Computed values

MnNi6Ge6 (P6/mmm)
functional: r²SCAN
crystal density: 8.28 g/cc
cohesive energy per atom: 4.40 eV atom⁻¹
electronic DOS g(EF): 0.286 per eV per atom

Rh3Pt (P-6m2)
functional: GGA-PBEsol
crystal density: 14.98 g/cc
nearest-neighbor distance averaged over all atoms: 2.666 Å
cell length a: 2.702 Å
cell length c: 8.834 Å
average of the 12 shortest interatomic distances from the Rh site: 2.695 Å

LaTiGe (I4/mmm)
functional: r2SCAN+rVV10
crystal density: 6.07 g/cc
energy above the convex hull of competing phases: 8 meV atom⁻¹
cohesive energy per atom: 5.14 eV atom⁻¹
electronic DOS g(EF): 0.50 per eV per atom

CuTlGa3 (P4/nmm)
functional: r²SCAN
crystal density: 7.95 g/cc
energy above the convex hull of competing phases: 73 meV atom⁻¹
cohesive energy per atom: 2.89 eV atom⁻¹
electronic DOS g(EF): 0.38 per eV per atom

KFeO2 (Pna2_1)
functional: r2SCAN+U
crystal density: 3.28 g/cc

YRu3P2 (P6/mmm)
functional: r²SCAN
crystal density: 8.12 g/cc
energy above the convex hull of competing phases: 147 meV atom⁻¹
cohesive energy per atom: 5.80 eV atom⁻¹
electronic DOS g(EF): 0.44 per eV per atom

ZnBe2N2 (I-4m2)
functional: r²SCAN
crystal density: 4.22 g/cc
energy above the convex hull of competing phases: 16 meV atom⁻¹
cohesive energy per atom: 4.54 eV atom⁻¹

brucite (Mg(OH)2)
functional: rev-vdW-DF2
crystal density: 2.38 g/cc
energy above the convex hull of competing phases: -16 meV atom⁻¹
experiment: density = 2360 kg/m³ (brucite, 288 K)

PdPtAu2 (R-3m)
functional: r²SCAN
crystal density: 17.79 g/cc
cohesive energy per atom: 4.18 eV atom⁻¹
electronic DOS g(EF): 0.52 per eV per atom

KCr3As3 (P2_1/m)
functional: r²SCAN
crystal density: 4.30 g/cc
cohesive energy per atom: 3.13 eV atom⁻¹
electronic DOS g(EF): 0.21 per eV per atom

Tl2Ag2SnTe4 (P2/c)
functional: r2SCAN+rVV10
crystal density: 7.29 g/cc
energy above the convex hull of competing phases: 31 meV atom⁻¹
cohesive energy per atom: 2.93 eV atom⁻¹

CaHfO3 (R3c)
functional: r²SCAN
crystal density: 6.81 g/cc
energy above the convex hull of competing phases: 16 meV atom⁻¹
cohesive energy per atom: 7.03 eV atom⁻¹